We ran r²SCAN on ULa$_{2}$O$_{6}$ (P-3m1) (remark: without LO-TO splitting) and found that its top optical phonon is 674 cm-1. We ran r²SCAN on Ba4ZnCd (Cmmm) (-3% biaxial strain in the (001) plane) (remark: without LO-TO splitting) and found that its top optical phonon is 105 cm-1. When TiP$_{2}$O$_{6}$F$_{2}$ (P-3m1) is calculated with r2SCAN+rVV10 (remark: has imaginary modes; without LO-TO splitting), the top optical phonon is 1171 cm-1. When AlCrV$_{2}$O$_{6}$ (R3) is calculated with r2SCAN+U (remark: without LO-TO splitting), the top optical phonon is 702 cm-1. When AgBi$_{4}$S$_{7}$ (Cm) is calculated with r2SCAN+rVV10 (remark: has imaginary modes; without LO-TO splitting), the top optical phonon is 297 cm-1. We ran GGA-PBEsol on YZn$_{3}$Ru$_{2}$ (Cmmm) (remark: without LO-TO splitting) and found that its top optical phonon is 286 cm-1. We ran r²SCAN on Tb$_{3}$Mn$_{3}$Ga$_{2}$Si (P-62m) (remark: without LO-TO splitting) and found that its top optical phonon is 286 cm-1. We ran r²SCAN on Y$_{4}$N$_{2}$Te$_{2}$Se (C2/m) (remark: without LO-TO splitting) and found that its top optical phonon is 641 cm-1. When RbScO2 (P63/mmc) (at 6 GPa) is calculated with BEEF-vdW (remark: without LO-TO splitting), the top optical phonon is 597 cm-1. We ran GGA-PBEsol on SrLaScO4 (I4mm) (remark: without LO-TO splitting) and found that its top optical phonon is 625 cm-1. When Mg$_{2}$PbSiSb$_{4}$ (I-4) ((001) biaxial strain, ε$_{∥}$ = +1.6%, ε$_{⊥}$ = 0) is calculated with r²SCAN (remark: without LO-TO splitting), the top optical phonon is 316 cm-1. We ran r²SCAN on VFeP (Pnma) (remark: without LO-TO splitting) and found that its top optical phonon is 459 cm-1. We ran GGA-PBEsol on ScZr4TiGe4 (P4/m) (remark: without LO-TO splitting) and found that its top optical phonon is 267 cm-1. We ran r²SCAN on SrThCl6 (R-3) (remark: without LO-TO splitting) and found that its top optical phonon is 302 cm-1. When LaSc$_{3}$S$_{4}$ (Pm-3m) (-1.5% (001) biaxial strain) is calculated with r²SCAN (remark: without LO-TO splitting), the top optical phonon is 404 cm-1. When As3PSe6 (Pm) is calculated with BEEF-vdW (remark: without LO-TO splitting), the top optical phonon is 336 cm-1.